Computed values

Q: What does GGA-PBE give for Li6BiAs (P4/mmm)?
A: The unit cell volume (8 atoms) is 133.3 Å³ and the volume per atom is 16.67 Å³.

Q: What does GGA-PBEsol give for SrMgLi2Ga2 (P-3m1)?
A: The unit cell volume (6 atoms) is 131.7 Å³.

Q: What does GGA-PBE give for CdCuO2 (P3m1)?
A: The unit-cell volume is 57.41 Å³, the number of atoms in the cell is 4 and the volume per atom is 14.35 Å³.

Q: What does r2SCAN+rVV10 give for Nd5Mg2 (C2/c)?
A: The volume of the unit cell (Z = 4) is 880.0 Å³.

Task: estimate the AM05 result for Sc2In2AlN5 (R-3m).
Answer: unit cell volume (hexagonal axes) 334.8 Å³ and number of formula units Z 3

Task: estimate the r²SCAN result for LaNi3Al2 (P6/mmm).
Answer: unit-cell volume (Z = 1) 93.84 Å³

Task: estimate the PET-OMat-S (machine-learned potential) result for Pt3Ni4 (R-3m).
Answer: unit cell volume (hexagonal axes) 277.2 Å³ and number of formula units Z 3

Task: estimate the GGA-PBE result for LaPt2Si2 (I4/mmm).
Answer: cell volume V 186.2 Å³ and number of atoms in the cell 10

Task: estimate the r²SCAN result for Pd6B (C2/c).
Answer: unit cell volume (Z = 4) 392.6 Å³ and volume per atom 14.02 Å³

Task: estimate the GGA-PBEsol result for MnZn2 (Pmn21).
Answer: conventional cell volume (12 atoms) 158.0 Å³

Task: estimate the PET-OMat-S (machine-learned potential) result for Hg5S2Se3 (I-4m2).
Answer: conventional cell volume 585.1 Å³ and number of formula units Z 2

Q: What does PBE+D3(BJ) give for WMoS2Se2 (Cm)?
A: The unit cell volume is 445.6 Å³ and the number of atoms in the cell is 24.

Task: estimate the r2SCAN+SOC result for Nb2VAu (P4/mmm).
Answer: volume of the conventional unit cell 66.68 Å³ and number of atoms in the cell 4

Task: estimate the GFN1-xTB (tight binding) result for Ti3N (P6_322).
Answer: conventional cell volume (8 atoms) 109.9 Å³ and volume per atom 13.74 Å³

Task: estimate the r2SCAN+rVV10 result for LaPd2Pb (Pmma).
Answer: cell volume (Z = 2) 181.8 Å³

Task: estimate the r²SCAN result for SnWO4 (Pnma).
Answer: unit cell volume (Z = 4) 467.3 Å³ and volume per atom 19.47 Å³

Q: What does GGA-PBEsol give for anatase-type SnO2?
A: The unit-cell volume (12 atoms) is 165.4 Å³.

Q: What does LDA give for Al2AsP (R3m)?
A: The unit cell volume (hexagonal axes, 12 atoms) is 255.4 Å³.

Q: What does GGA-PBEsol give for Sn2Cd2S3Se (Pmm2)?
A: The unit-cell volume is 237.0 Å³ and the number of atoms in the cell is 8.

Task: estimate the Stillinger-Weber (force field) result for Zn3SSe2 (P3m1).
Answer: unit cell volume (Z = 2) 261.3 Å³ and volume per atom 21.78 Å³

Task: estimate the PET-OMAD-S (machine-learned potential) result for Ba2CaWO6 (I4/m).
Answer: unit cell volume (Z = 2) 292.5 Å³

Task: estimate the rVV10 result for HfIn3N4 (Pm-3m).
Answer: unit cell volume (Z = 1) 107.3 Å³

Q: What does r²SCAN give for KVP2S7 (C2)?
A: The unit-cell volume is 533.7 Å³ and the number of formula units Z is 2.

Q: What does PET-OMat-S (machine-learned potential) give for In3BSb4 (Pm)?
A: The conventional cell volume is 250.0 Å³ and the number of formula units Z is 1.